First-principles data

BePo (beryllium polonide) (space group F$\bar{4}$3m) by PBEsol, with HSE06's band energies -> percentage of hole resistivity due to acoustic phonon scattering (rounded to the nearest 5%) 40 %, hole transport lifetime τ$_{tr}$ 200 fs, μ$_{h}$ (best axis, full matrix elements) 1300 cm²/(V s), thermopower magnitude at a hole density of 10¹⁸ cm⁻³ from the same model 330 μV K⁻¹, HSE06 valence-band density-of-states mass 0.43 m0, p-type weighted mobility μ$_{p}$(m$_{d}$*/m$_{0}$)^(3/2) 370 cm²/(V s)